GaNi8Hf3 in R3m
functional: DFT (r2SCAN)
remark: metallic, and in good metals electrons carry most of the heat
ratio of bulk to shear moduli (K/G): 2.40
longitudinal sound velocity: 5.11 km/s
shear wave velocity: 2.64 km/s
average speed of sound: 2.96 km/s
Debye temperature T_D: 374 K
minimum lattice thermal conductivity κ_min: 1.0 W/(m·K)

AlLaPAs in P-4m2, in the unit cell of InAlPAs
functional: DFT (r2SCAN)
near-Fermi-level density of states (DOS, window half-width ≈ 0.2 eV): 0.106 states/eV per atom

ZnZr2Sc in I4/mmm
functional: DFT (r2SCAN)
ε_2^inter(3 eV): 13
ε_2^inter(5 eV): 7.2

ZnCu2GeTeS3 in Cm
functional: r2SCAN+rVV10
flatness of the crystal's equilibrium form: 1.047

BiGa2Au3 in Pmmn
functional: DFT (r2SCAN)
B_0: 84 GPa

SnSc2Tl2Se6 in C2/m
functional: r2SCAN+rVV10
mean Bader effective charge Q_B of Tl: 0.60 e
mean Bader effective charge Q_B of Sc: 1.81 e
mean Bader effective charge Q_B of Sn: 1.40 e
mean Bader effective charge Q_B of Se: -1.04 e

GaCo3Sc2 in R-3m, P = 2.5 GPa
functional: rVV10
near-Fermi-level density of states (DOS, window half-width ≈ 0.2 eV): 1.238 states/eV per atom

PtCaSiO5 in C2/c, V_O^0
functional: DFT (r2SCAN)
change in total supercell magnetisation on introducing a vacancy: 0.00 Bohr magnetons

scheelite-type W2ErNaO8 in I-4
functional: DFT (r2SCAN)
cell volume per atom: 12.4 Å³ per atom

Eu2KI5 in P21/c, absolute temperature 300 K
functional: r2SCAN+rVV10
lattice contribution to the thermal conductivity along a within one grain of size 100 nm: 0.30 W/(m·K)
b-axis κ_ph within one 100 nm crystallite: 0.37 W/(m·K)
c-axis lattice thermal conductivity of a single 100 nm grain: 0.34 W/(m·K)

InCu2Ba in P63/mmc
functional: DFT (r2SCAN)
per-atom electron population of the occupied Ba(5p) states: 6.0
mean energy of the filled barium 5p states measured from the Fermi level: -14.08 eV
per-atom electron population of the occupied Cu(3d) states: 9.8
mean energy of the filled copper 3d states measured from the Fermi level: -2.99 eV
per-atom electron population of the occupied In(5s) states: 1.4
mean energy of the filled indium 5s states measured from the Fermi level: -5.94 eV

Zn4HgTe5 in R3m, [1-100] axis strained uniaxially by +3%
functional: MACE-MPA-0 (machine-learned potential)
ΔE vs. the undeformed cell: 4.291 meV per atom
uniaxial stress σ (positive in tension): 1.486 GPa

Ce2Ni3ZnSi4 in P-4m2
functional: DFT (r2SCAN)
g(E_F): 0.68 per eV per atom

Pm3CeCs4S8 in R-3m
functional: r2SCAN+rVV10
effective mass of electrons: 0.56 m_0

Be17Ti2 in R-3m
functional: DFT (r2SCAN)
B_0: 131 GPa

Hf4C2BiAs in P-6m2
functional: DFT (r2SCAN)
principal EFG component V_zz at the As site: -1.93 ×10²¹ V/m²
arsenic electric field gradient (EFG) asymmetry parameter: 0.00
As NQCC (absolute value): 14.5 MHz
frequency of the uppermost As NQR line: 7.26 MHz